## AgNbS₃ (space group Cmcm)
r²SCAN results
phonon contribution to the entropy (T = 50 K): 22.0 J/(mol K)
phonon contribution to the entropy (T = 100 K): 51.5 J/(mol K)
phonon contribution to the entropy (T = 200 K): 107.5 J/(mol K)
phonon contribution to the entropy (T = 298 K): 150.0 J/(mol K)
phonon contribution to the entropy (T = 600 K): 232.0 J/(mol K)
phonon contribution to the entropy (T = 1000 K): 294.5 J/(mol K)

## YPdGa (space group Pnma)
r²SCAN results
phonon contribution to the entropy (T = 50 K): 14.7 J/(mol K)
phonon contribution to the entropy (T = 100 K): 44.7 J/(mol K)
phonon contribution to the entropy (T = 200 K): 88.8 J/(mol K)
phonon contribution to the entropy (T = 298 K): 117.3 J/(mol K)
phonon contribution to the entropy (T = 600 K): 168.6 J/(mol K)
phonon contribution to the entropy (T = 1000 K): 206.4 J/(mol K)

## LuCu₂O₄ (space group C2/c)
r²SCAN results
phonon contribution to the entropy (T = 50 K): 7.7 J/(mol K)
phonon contribution to the entropy (T = 100 K): 32.2 J/(mol K)
phonon contribution to the entropy (T = 200 K): 86.8 J/(mol K)
phonon contribution to the entropy (T = 298 K): 135.8 J/(mol K)
phonon contribution to the entropy (T = 600 K): 240.8 J/(mol K)
phonon contribution to the entropy (T = 1000 K): 326.2 J/(mol K)

## CsNbF6 (space group R-3)
r²SCAN results
phonon contribution to the entropy (T = 50 K): 52.8 J/(mol K)
phonon contribution to the entropy (T = 100 K): 114.4 J/(mol K)
phonon contribution to the entropy (T = 200 K): 203.2 J/(mol K)
phonon contribution to the entropy (T = 298 K): 266.4 J/(mol K)
phonon contribution to the entropy (T = 600 K): 392.8 J/(mol K)
phonon contribution to the entropy (T = 1000 K): 492.0 J/(mol K)

## Gd(SO₄)(OH) (space group P2₁/c)
r²SCAN results
phonon contribution to the entropy (T = 50 K): 11.2 J/(mol K)
phonon contribution to the entropy (T = 100 K): 38.4 J/(mol K)
phonon contribution to the entropy (T = 200 K): 91.2 J/(mol K)
phonon contribution to the entropy (T = 298 K): 136.0 J/(mol K)
phonon contribution to the entropy (T = 600 K): 237.6 J/(mol K)
phonon contribution to the entropy (T = 1000 K): 326.4 J/(mol K)

## Cs₂V₂O₆·H₂O (space group Pbcm)
r²SCAN results
phonon contribution to the entropy (T = 50 K): 62 J/(mol K)
phonon contribution to the entropy (T = 100 K): 139 J/(mol K)
phonon contribution to the entropy (T = 200 K): 254 J/(mol K)
phonon contribution to the entropy (T = 298 K): 338 J/(mol K)
phonon contribution to the entropy (T = 600 K): 516 J/(mol K)
phonon contribution to the entropy (T = 1000 K): 663 J/(mol K)

## T′-phase Nd₂CuO₄
r²SCAN results
phonon contribution to the entropy (T = 50 K): 11.2 J/(mol K)
phonon contribution to the entropy (T = 100 K): 42.0 J/(mol K)
phonon contribution to the entropy (T = 200 K): 107.1 J/(mol K)
phonon contribution to the entropy (T = 298 K): 161.0 J/(mol K)
phonon contribution to the entropy (T = 600 K): 270.9 J/(mol K)
phonon contribution to the entropy (T = 1000 K): 357.7 J/(mol K)

## Cs₆InAs₃ (space group P2₁/m)
r2SCAN+rVV10 results
phonon contribution to the entropy (T = 50 K): 140 J/(mol K)
phonon contribution to the entropy (T = 100 K): 279 J/(mol K)
phonon contribution to the entropy (T = 200 K): 441 J/(mol K)
phonon contribution to the entropy (T = 298 K): 538 J/(mol K)
phonon contribution to the entropy (T = 600 K): 711 J/(mol K)
phonon contribution to the entropy (T = 1000 K): 838 J/(mol K)

## LiMgN (space group Pnma)
r²SCAN results
phonon contribution to the entropy (T = 50 K): 0.6 J/(mol K)
phonon contribution to the entropy (T = 100 K): 5.4 J/(mol K)
phonon contribution to the entropy (T = 200 K): 23.4 J/(mol K)
phonon contribution to the entropy (T = 298 K): 42.0 J/(mol K)
phonon contribution to the entropy (T = 600 K): 85.8 J/(mol K)
phonon contribution to the entropy (T = 1000 K): 122.1 J/(mol K)

## BaCo₂Sn₂O₇ (space group C2/m)
r2SCAN+U results
phonon contribution to the entropy (T = 50 K): 16 J/(mol K)
phonon contribution to the entropy (T = 100 K): 66 J/(mol K)
phonon contribution to the entropy (T = 200 K): 175 J/(mol K)
phonon contribution to the entropy (T = 298 K): 264 J/(mol K)
phonon contribution to the entropy (T = 600 K): 450 J/(mol K)
phonon contribution to the entropy (T = 1000 K): 598 J/(mol K)

## CaY2O4 (space group Fd-3m)
r²SCAN results
phonon contribution to the entropy (T = 50 K): 7.0 J/(mol K)
phonon contribution to the entropy (T = 100 K): 30.8 J/(mol K)
phonon contribution to the entropy (T = 200 K): 91.0 J/(mol K)
phonon contribution to the entropy (T = 298 K): 143.5 J/(mol K)
phonon contribution to the entropy (T = 600 K): 252.7 J/(mol K)
phonon contribution to the entropy (T = 1000 K): 338.8 J/(mol K)

## LaMnOTe₂ (space group C2/m)
r²SCAN results
phonon contribution to the entropy (T = 50 K): 27.0 J/(mol K)
phonon contribution to the entropy (T = 100 K): 73.5 J/(mol K)
phonon contribution to the entropy (T = 200 K): 141.5 J/(mol K)
phonon contribution to the entropy (T = 298 K): 187.0 J/(mol K)
phonon contribution to the entropy (T = 600 K): 271.5 J/(mol K)
phonon contribution to the entropy (T = 1000 K): 334.5 J/(mol K)

## CdBe₄Te₅ (space group I4̄m2)
r2SCAN+rVV10 results
phonon contribution to the entropy (T = 50 K): 44 J/(mol K)
phonon contribution to the entropy (T = 100 K): 115 J/(mol K)
phonon contribution to the entropy (T = 200 K): 225 J/(mol K)
phonon contribution to the entropy (T = 298 K): 306 J/(mol K)
phonon contribution to the entropy (T = 600 K): 466 J/(mol K)
phonon contribution to the entropy (T = 1000 K): 591 J/(mol K)

## Dy2CdTe4 (space group Fd-3m)
r2SCAN+rVV10 results
phonon contribution to the entropy (T = 50 K): 66.5 J/(mol K)
phonon contribution to the entropy (T = 100 K): 151.9 J/(mol K)
phonon contribution to the entropy (T = 200 K): 261.1 J/(mol K)
phonon contribution to the entropy (T = 298 K): 329.0 J/(mol K)
phonon contribution to the entropy (T = 600 K): 449.4 J/(mol K)
phonon contribution to the entropy (T = 1000 K): 538.3 J/(mol K)

## C₁₄H₁₄MnN₂O₅S₂ (space group C2/c)
r2SCAN+rVV10 results
phonon contribution to the entropy (T = 50 K): 53 J/(mol K)
phonon contribution to the entropy (T = 100 K): 144 J/(mol K)
phonon contribution to the entropy (T = 200 K): 304 J/(mol K)
phonon contribution to the entropy (T = 298 K): 437 J/(mol K)
phonon contribution to the entropy (T = 600 K): 790 J/(mol K)
phonon contribution to the entropy (T = 1000 K): 1144 J/(mol K)

## orthoferrite SmFeO₃ (space group Pnma)
r2SCAN+U results
phonon contribution to the entropy (T = 50 K): 6.5 J/(mol K)
phonon contribution to the entropy (T = 100 K): 24.5 J/(mol K)
phonon contribution to the entropy (T = 200 K): 66.5 J/(mol K)
phonon contribution to the entropy (T = 298 K): 102.5 J/(mol K)
phonon contribution to the entropy (T = 600 K): 179.5 J/(mol K)
phonon contribution to the entropy (T = 1000 K): 241.0 J/(mol K)

## C10H18N2O6Zn2 (space group P21/c)
r2SCAN+rVV10 results
phonon contribution to the entropy (T = 50 K): 34 J/(mol K)
phonon contribution to the entropy (T = 100 K): 99 J/(mol K)
phonon contribution to the entropy (T = 200 K): 232 J/(mol K)
phonon contribution to the entropy (T = 298 K): 350 J/(mol K)
phonon contribution to the entropy (T = 600 K): 665 J/(mol K)
phonon contribution to the entropy (T = 1000 K): 999 J/(mol K)

## BaTa₂O₆ (space group C2/m)
r²SCAN results
phonon contribution to the entropy (T = 50 K): 22.5 J/(mol K)
phonon contribution to the entropy (T = 100 K): 63.9 J/(mol K)
phonon contribution to the entropy (T = 200 K): 142.2 J/(mol K)
phonon contribution to the entropy (T = 298 K): 205.2 J/(mol K)
phonon contribution to the entropy (T = 600 K): 339.3 J/(mol K)
phonon contribution to the entropy (T = 1000 K): 448.2 J/(mol K)

## Bi₃ScS₆ (space group P2₁/m)
r2SCAN+rVV10 results
phonon contribution to the entropy (T = 50 K): 56 J/(mol K)
phonon contribution to the entropy (T = 100 K): 137 J/(mol K)
phonon contribution to the entropy (T = 200 K): 268 J/(mol K)
phonon contribution to the entropy (T = 298 K): 358 J/(mol K)
phonon contribution to the entropy (T = 600 K): 527 J/(mol K)
phonon contribution to the entropy (T = 1000 K): 653 J/(mol K)

## Sn₂SeS₃ (space group Cm)
r2SCAN+rVV10 results
phonon contribution to the entropy (T = 50 K): 21.6 J/(mol K)
phonon contribution to the entropy (T = 100 K): 62.4 J/(mol K)
phonon contribution to the entropy (T = 200 K): 136.2 J/(mol K)
phonon contribution to the entropy (T = 298 K): 189.0 J/(mol K)
phonon contribution to the entropy (T = 600 K): 288.6 J/(mol K)
phonon contribution to the entropy (T = 1000 K): 364.2 J/(mol K)

## SrMoO₃ (space group P2₁/m)
r2SCAN+U results
phonon contribution to the entropy (T = 50 K): 7.5 J/(mol K)
phonon contribution to the entropy (T = 100 K): 29.0 J/(mol K)
phonon contribution to the entropy (T = 200 K): 74.0 J/(mol K)
phonon contribution to the entropy (T = 298 K): 110.5 J/(mol K)
phonon contribution to the entropy (T = 600 K): 188.0 J/(mol K)
phonon contribution to the entropy (T = 1000 K): 249.0 J/(mol K)
experiment: SrMoO3 (Pm-3m): standard entropy = 30.7 cal/(mol K) (298 K)

## K₂AsH (space group Cmcm)
r2SCAN+rVV10 results
phonon contribution to the entropy (T = 50 K): 24.0 J/(mol K)
phonon contribution to the entropy (T = 100 K): 61.6 J/(mol K)
phonon contribution to the entropy (T = 200 K): 112.4 J/(mol K)
phonon contribution to the entropy (T = 298 K): 145.6 J/(mol K)
phonon contribution to the entropy (T = 600 K): 207.6 J/(mol K)
phonon contribution to the entropy (T = 1000 K): 255.2 J/(mol K)

## CaB₂O₄(I) (CaB2O4)
r²SCAN results
phonon contribution to the entropy (T = 50 K): 5.6 J/(mol K)
phonon contribution to the entropy (T = 100 K): 25.2 J/(mol K)
phonon contribution to the entropy (T = 200 K): 67.9 J/(mol K)
phonon contribution to the entropy (T = 298 K): 105.0 J/(mol K)
phonon contribution to the entropy (T = 600 K): 191.1 J/(mol K)
phonon contribution to the entropy (T = 1000 K): 268.8 J/(mol K)
experiment: standard entropy = 104.85 J/(mol K) (single crystal, 298 K)

## InZrF₅ (space group P2₁/c)
r²SCAN results
phonon contribution to the entropy (T = 50 K): 35.7 J/(mol K)
phonon contribution to the entropy (T = 100 K): 79.1 J/(mol K)
phonon contribution to the entropy (T = 200 K): 153.3 J/(mol K)
phonon contribution to the entropy (T = 298 K): 210.0 J/(mol K)
phonon contribution to the entropy (T = 600 K): 322.7 J/(mol K)
phonon contribution to the entropy (T = 1000 K): 409.5 J/(mol K)

## MgAuF₅ (space group P1̄)
r²SCAN results
phonon contribution to the entropy (T = 50 K): 19.6 J/(mol K)
phonon contribution to the entropy (T = 100 K): 55.3 J/(mol K)
phonon contribution to the entropy (T = 200 K): 122.5 J/(mol K)
phonon contribution to the entropy (T = 298 K): 175.0 J/(mol K)
phonon contribution to the entropy (T = 600 K): 284.2 J/(mol K)
phonon contribution to the entropy (T = 1000 K): 370.3 J/(mol K)

## ScOCl (space group Pmmn)
r2SCAN+rVV10 results
phonon contribution to the entropy (T = 50 K): 6.0 J/(mol K)
phonon contribution to the entropy (T = 100 K): 18.9 J/(mol K)
phonon contribution to the entropy (T = 200 K): 46.2 J/(mol K)
phonon contribution to the entropy (T = 298 K): 68.7 J/(mol K)
phonon contribution to the entropy (T = 600 K): 115.5 J/(mol K)
phonon contribution to the entropy (T = 1000 K): 152.4 J/(mol K)

## TlVO₂(SO₄)·3H₂O (space group P2₁)
r²SCAN results
phonon contribution to the entropy (T = 50 K): 41 J/(mol K)
phonon contribution to the entropy (T = 100 K): 104 J/(mol K)
phonon contribution to the entropy (T = 200 K): 214 J/(mol K)
phonon contribution to the entropy (T = 298 K): 306 J/(mol K)
phonon contribution to the entropy (T = 600 K): 515 J/(mol K)
phonon contribution to the entropy (T = 1000 K): 700 J/(mol K)

## Na4GeO4 (space group P-1)
r²SCAN results
phonon contribution to the entropy (T = 50 K): 10.8 J/(mol K)
phonon contribution to the entropy (T = 100 K): 49.5 J/(mol K)
phonon contribution to the entropy (T = 200 K): 133.2 J/(mol K)
phonon contribution to the entropy (T = 298 K): 200.7 J/(mol K)
phonon contribution to the entropy (T = 600 K): 340.2 J/(mol K)
phonon contribution to the entropy (T = 1000 K): 450.9 J/(mol K)

## Ba2La3Si3O12F (space group P63/m)
r²SCAN results
phonon contribution to the entropy (T = 50 K): 40 J/(mol K)
phonon contribution to the entropy (T = 100 K): 134 J/(mol K)
phonon contribution to the entropy (T = 200 K): 315 J/(mol K)
phonon contribution to the entropy (T = 298 K): 458 J/(mol K)
phonon contribution to the entropy (T = 600 K): 764 J/(mol K)
phonon contribution to the entropy (T = 1000 K): 1014 J/(mol K)

## BaCuCrSe₃ (space group P2₁/m)
r²SCAN results
phonon contribution to the entropy (T = 50 K): 28.8 J/(mol K)
phonon contribution to the entropy (T = 100 K): 85.2 J/(mol K)
phonon contribution to the entropy (T = 200 K): 171.0 J/(mol K)
phonon contribution to the entropy (T = 298 K): 226.8 J/(mol K)
phonon contribution to the entropy (T = 600 K): 329.4 J/(mol K)
phonon contribution to the entropy (T = 1000 K): 405.0 J/(mol K)

## Ni(BF₄)₂ (space group C2/c)
r2SCAN+U+rVV10 results
phonon contribution to the entropy (T = 50 K): 25 J/(mol K)
phonon contribution to the entropy (T = 100 K): 69 J/(mol K)
phonon contribution to the entropy (T = 200 K): 151 J/(mol K)
phonon contribution to the entropy (T = 298 K): 217 J/(mol K)
phonon contribution to the entropy (T = 600 K): 367 J/(mol K)
phonon contribution to the entropy (T = 1000 K): 496 J/(mol K)

## Sr₃CaSe₄ (space group Cmmm)
r2SCAN+rVV10 results
phonon contribution to the entropy (T = 50 K): 36.0 J/(mol K)
phonon contribution to the entropy (T = 100 K): 116.8 J/(mol K)
phonon contribution to the entropy (T = 200 K): 234.4 J/(mol K)
phonon contribution to the entropy (T = 298 K): 310.4 J/(mol K)
phonon contribution to the entropy (T = 600 K): 447.2 J/(mol K)
phonon contribution to the entropy (T = 1000 K): 548.8 J/(mol K)